Task: estimate the LDA+SOC result for CaCo<sub>2</sub>AsP in I4mm, No. 107.
Answer: net moment per formula unit 1.05 μB

Task: estimate the r²SCAN+rVV10 result for monoclinic Cr<sub>3</sub>Se<sub>4</sub>.
Answer: net moment per formula unit 10.00 μB